First-principles data

| compound | space group | method | remark | total spin moment [μB/formula unit] |
|---|---|---|---|---|
| NaMg2GaS4 | I-4, tetragonal | r2SCAN | - | 0.00 |
| Hg8Te7Se | F-43m, cubic | r2SCAN+rVV10 | - | 0.00 |
| CuHg2BSe4 | I-42m, tetragonal | r2SCAN | - | 0.00 |
| Cr2Co2C | R-3m, rhombohedral | r2SCAN | another spin order may be lower | 5.42 |
| Fe4Co | I4/mmm, tetragonal | PBE | - | 11.18 |
| Cs2LiAlF6 | P-3m1, trigonal | r2SCAN | - | 0.00 |
| NaCu3Zr2O6 | P63/mcm, hexagonal | r2SCAN | - | 0.00 |
| Os3Ir2Be3B | Amm2, orthorhombic | r2SCAN | - | 0.00 |